First-principles data

Sb2Te2Se3 (C2/m) / rev-vdW-DF2 (remark: doubtful: the cell and its end members may not have kept one structure) / ΔH_mix relative to Sb2Te5 (C2/m) and Sb2Se5 (C2/m): -7.725 meV per atom